Compound  Space group  Functional  Remark  Total spin moment per formula unit [μB]
hexagonal Rb2MnF6  -  r2SCAN+U  the magnetic order is undecided  3.00
YCoGa3  Pnma  r²SCAN  -  0.00
CeFeGe2  P-1  r²SCAN  -  0.00
VPdAu  C2  r²SCAN  -  0.00
AgPS3  C2/m, no. 12  r2SCAN+rVV10  -  0.00
Na2AgRhF8  Cmmm, no. 65  r²SCAN  -  0.00
YRe4Al8  I4/mmm, no. 139  r²SCAN  -  0.00
Ba2TaO5  Pnma, no. 62  r²SCAN  the magnetic order is undecided  1.00
CaTiTeO6  Pc  r²SCAN  -  0.00
CoNi2Al  R3m, no. 160  PBE  doubtful; another spin order may be lower  2.00
LiHfSn  P63/mmc, no. 194  r²SCAN  -  0.00
CuF2  Cmce  rVV10  not the ground state  1.00
MgAuW3N5  R3m  r²SCAN  -  0.00
Ti8ON7  Fm-3m  r²SCAN  -  0.00
InGaAl2P4  I-42m  r2SCAN+rVV10  -  0.00
HfIrCoIn  F-43m, no. 216  PBEsol  other calculations of this phase find no net moment  1.02
ErNbN2  Pnma, no. 62  r²SCAN  4f moments left out  0.00
Ca2ZnSn  Fm-3m  r²SCAN  -  0.00
CuPdTe3  P4/nmm, no. 129  r2SCAN+rVV10  -  0.00
Sr5Sn2Bi  I4/mcm, no. 140  r²SCAN  the magnetic order is undecided  1.0
CaZnF4  I41/a, no. 88  HSEsol  -  0.00
Co2NiGa  P4/mmm  HSE06  other calculations of this phase find no net moment  4.17
Ba4Cu2Sc2O9  Fmmm, no. 69  r2SCAN+U  -  0.00
Y2InSe  Cmcm, no. 63  r²SCAN  -  0.00